Formula	Space group	Method	Theoretical maximum energy product [kJ/m³]	Spin part of the magnetisation [T]
TaFe2Pd8	C2/m, No. 12	r2SCAN with spin–orbit coupling	59	0.55